Formula, Symmetry, System, Theory, Remark, Result
FeIrO4, "I41md, no. 109", -, HSE06, -, "computed smallest direct band-gap energy Eg,dir 0.71 eV"
Ba2Pd3Au, R-3m, -, r2SCAN, -, bare plasma frequency ωpl 3.51 eV; RMS Fermi velocity 4.17 ×10⁵ m/s; figure of merit ρ0λ 18.4 ×10⁻¹⁶ Ω m²; minimum plasma frequency 3.22 eV; largest principal plasma frequency 4.04 eV; electrical resistivity times electron mean free path (ρ·λ) for transport along the best axis 15.6 ×10⁻¹⁶ Ω m²
orthorhombic SiP2, Pnma, at 600 K, r2SCAN+rVV10, -, lattice thermal conductivity κL 17 W/m·K; isotopically pure lattice thermal conductivity 17 W/m·K; lattice thermal conductivity at a grain size of 100 nm 9.6 W/m·K; phonon thermal diffusivity 8.9 mm²/s; constant-volume heat capacity 1.90 MJ/(m³ K); Cv-weighted anharmonic phonon linewidth as % of frequency 0.92
melt-quenched amorphous As28Sb10Te38Se24, -, -, r2SCAN+rVV10, a learned potential made the glass, specific heat capacity in the harmonic approximation at 500 K 0.245 J/(g K); specific heat capacity in the harmonic approximation at 600 K 0.246 J/(g K)
Ba2GaSnAs, "P21/m, no. 11", n-type conduction, r2SCAN + spin-orbit coupling, "The undoped crystal's own electrons and holes change the coefficient by 10 μV/K or more up to 10¹⁹ per cm³ at 300 K, up to 10²⁰ at 600 K and up to 10²⁰ at 900 K, and the second set's often at heavier doping and lower temperature too. Those values, of which some even have their sign reversed, hang on the gap, and on giving electrons and holes the same relaxation time. r2SCAN usually makes a gap too narrow. HSE06 gives these bands a gap of 0.22 eV", maximum PF/τ at 300 K 14 ×10¹⁰ W/(m K² s); maximum PF/τ at 600 K 26 ×10¹⁰ W/(m K² s); maximum PF/τ at 900 K 32 ×10¹⁰ W/(m K² s)
cubic IrP3 (110)/tetragonal CuInS2 (110) interface, -, -, r2SCAN+rVV10 with HSE06 band edges, -, valence band offset of the film with respect to the substrate 1.17 eV; conduction band offset of the film with respect to the substrate 0.68 eV
Fe2(C2O4)(HPO4)2·2H2O, P-1, -, r2SCAN+U+rVV10, -, a-axis electron effective mass 35 m0
Mn3Ni5, Cmmm, (221) surface, r2SCAN+rVV10, -, surface energy σ 2.50 J m-2
CuCoP2O7, P1, -, r2SCAN+U, -, E_hull 25 meV atom⁻¹; calculated density 4.08 g/cm³
Zn6SeSTe4, "I222, no. 23", -, HSE06, -, ΔEf -0.52 eV per atom
K2TiO3, "Cmcm, no. 63", "point defect F_O, 8e Wyckoff site, (x, y, z) = (0.37, 0, 0)", r2SCAN with HSE06 band edges, -, ZPL (h⁺ capture at q = 0) 4.26 eV; relaxation energy for hole capture in charge state 0 0.56 eV; average phonon energy for hole capture in charge state 0 79 meV; Huang–Rhys factor (lower bound) for hole capture in the 0 charge state 7.0; classical NMP hole-capture barrier (initial charge state 0) 6.16 eV; photoluminescence peak energy for radiative recombination of a valence-band hole with the defect in charge state 0 3.70 eV
YI3, -, "nanosheet, in the NpI3 lattice", PBEsol+U, -, conduction band minimum below the vacuum level 3.77 eV